Simulation summary

## TmAcWO6 (P312, #149), Nb-for-W substitution
r2SCAN with HSE06 band edges results
unpaired electrons (charge +1): 0.00
unpaired electrons (charge 0): 1
unpaired electrons (charge -1): 0.00

## YAlF6 (Fm-3m, #225), O-for-F substitution
r2SCAN with HSE06 band edges results
unpaired electrons (charge +1): 2
unpaired electrons (charge 0): 1
unpaired electrons (charge -1): 0.00

## Cu2BeSiS4 (I-42m, #121), Be-site vacancy
r2SCAN with HSE06 band edges results
remark: further charges may be stable
unpaired electrons (charge -1): 1
unpaired electrons (charge -2): 0.00

## ordered Ba0.5Sr0.5O (R-3m, #166), Fe-for-Sr substitution
r2SCAN with HSE06 band edges results
unpaired electrons (charge +2): 4
unpaired electrons (charge +1): 5
unpaired electrons (charge 0): 4

## Ag2SnSe3 (Imm2, #44), Sb-for-Sn substitution
r2SCAN+rVV10 with HSE06 band edges results
unpaired electrons (charge +1): 0.00
unpaired electrons (charge 0): 1

## C21H14BrClN2 (P-1, #2), Cl-site vacancy
r2SCAN+rVV10 with HSE06 band edges results
remark: further charges may be stable
unpaired electrons (charge 0): 1
unpaired electrons (charge -1): 0.00

## Sr2Ti3O8 (C2/m, #12), Cr-for-Ti substitution, 4h position, fractional coordinates 0, 0.27, 0.5
r2SCAN with HSE06 band edges results
unpaired electrons (charge +2): 0.00
unpaired electrons (charge +1): 1
unpaired electrons (charge 0): 2
unpaired electrons (charge -1): 3

## 2H-ZnS, N-for-S substitution
r2SCAN with HSE06 band edges results
remark: further charges may be stable
unpaired electrons (charge 0): 1
unpaired electrons (charge -1): 0.00

## GaVO4 (Cmcm, #63), vanadium-site vacancy
r2SCAN with HSE06 band edges results
remark: further charges may be stable
unpaired electrons (charge +2): 1
unpaired electrons (charge +1): 0.00
unpaired electrons (charge -1): 2
unpaired electrons (charge -2): 1
unpaired electrons (charge -3): 0.00

## Cu2MoO4 (Fddd), Ta on Mo's site
r2SCAN with HSE06 band edges results
unpaired electrons (charge 0): 1
unpaired electrons (charge -1): 0.00

## Ba3ZnNb2O9 (P-3m1, #164), Zn on the Ba site, Wyckoff position 2d (1/3, 2/3, 0.34)
r2SCAN with HSE06 band edges results
remark: further charges may be stable
unpaired electrons (charge +3): 1
unpaired electrons (charge +2): 0.00
unpaired electrons (charge 0): 0.00

## In4Sn3O12 (P1, #1), Sn-site vacancy, at (0.26, 0.08, 0.54), Wyckoff 1a
r2SCAN with HSE06 band edges results
remark: further charges may be stable
unpaired electrons (charge +4): 0.00
unpaired electrons (charge +3): 1
unpaired electrons (charge +1): 1
unpaired electrons (charge 0): 0.00
unpaired electrons (charge -4): 0.00